Computed values

DD-r²SCANH run on SnGeSi₂O₈ [#6], on the lattice of TiGeSi2O8 finished: calculated smallest direct gap = 6.296 eV
HSE06 run on zinc telluride, Cl-for-Te substitution complexed with a P-for-Te substitution (ClTe–PTe) (remark: shallow levels aren't counted) finished: highest stable charge = 0 e
r2SCAN run on titanium tungsten germanide TiW₂Ge₆ [#21] finished: density = 10.30 g/cm³, energy above competing phases = 132 meV/atom, cohesive energy = 4.90 eV/atom, states at Fermi level = 0.30 per eV per atom
PBEsol run on intermetallic PdBe₂ [#166] finished: volume = 10 Å³/atom
r2SCAN run on EuSn(PO4)2 [C2/m] finished: field gradient Vzz (Eu) = -17.9 ×10²¹ V/m², field gradient's asymmetry (Eu) = 0.40, quadrupole coupling size (Eu) = 391 MHz, highest NQR line (Eu) = 114 MHz, field gradient Vzz (Sn) = -5.31 ×10²¹ V/m², field gradient's asymmetry (Sn) = 0.22
r2SCAN run on titanium tin antimonide Ti₅SnSb₂ [#140], (112) face finished: surface energy = 1.2 J/m2
r²SCAN+rVV10 run on CuPd(110) on berlinite-structured GaPO₄(011̄2) (remark: this method failed a lab check: a work of adhesion's change between two substrates) finished: work of separation = 0.89 J/m², work of adhesion (at most twice the metal's surface energy) = 0.89 J/m², contact angle = 123 degrees
r²SCAN+U run on Ba₂NiTe₃O₁₂ [#166] finished: energy of formation = -1.7 eV/atom
r²SCAN shifted to the HSE06 gap run on cesium uranium plutonium oxide CsUPuO₆ [#74] finished: calculated onset above band gap = 0.19 eV, onset of direct absorption at 10 per μm = 3.40 eV, direct absorption at 589 nm = 0.00 per μm, efficiency of an ideal solar cell 0.5 μm thick by direct absorption = 8.0 %
r2SCAN run on Ti₃Mn₃Ge₂Si [#189] finished: interband ε2 (0.5 eV) = 41, interband ε2 (0.75 eV) = 40, interband ε2 (1 eV) = 33, interband ε2 (1.25 eV) = 26, interband ε2 (1.5 eV) = 24, interband ε2 (2 eV) = 22
r2SCAN run on niobium gallium carbide MAX phase, (202̄1) face finished: surface energy = 2.2 J/m2
r2SCAN run on magnesium palladium arsenide Mg₃Pd₇As₄ [#12] finished: mean Bader basin volume (Mg) = 6.0 Å³, mean Bader basin volume (Pd) = 19.7 Å³, mean Bader basin volume (As) = 19.2 Å³
HSE06 run on Ca₃Zn₃Te₂O₁₂ [#230] finished: calculated least direct gap = 4.23 eV, calculated band gap with spin-orbit coupling = 4.24 eV, calculated least direct gap with spin-orbit coupling = 4.24 eV
r2SCAN run on half-Heusler TaRhSn finished: volume = 19 Å³/atom
LDA run on intermetallic KGa₆ [#221] finished: volume = 30 Å³/atom
r2SCAN run on intermetallic MgIn₆Sn₅ [#65] finished: states at Fermi level with spin-orbit coupling = 0.45 per eV per atom